| Crystal | Symmetry | Method | Result |
|---|---|---|---|
| Be₂GeO₄ | Pnma | r2SCAN meta-GGA | percentage of the positive CTE contribution offset by negative-Grüneisen modes at 300 K (r2SCAN) 1 %; orientationally averaged coefficient of linear thermal expansion α_L at 300 K from fully quasiharmonic r²SCAN calculations 4.8 ×10⁻⁶ K⁻¹ |
| Nb₃AsTe₃ | P6₃/m | r2SCAN meta-GGA | percentage of the positive CTE contribution offset by negative-Grüneisen modes at 300 K (r2SCAN) 0.00 %; orientationally averaged coefficient of linear thermal expansion α_L at 300 K from fully quasiharmonic r²SCAN calculations 10.8 ×10⁻⁶ K⁻¹; thermal mismatch stress per kelvin on silicon (r2SCAN thermal expansion) 1.17 MPa/K |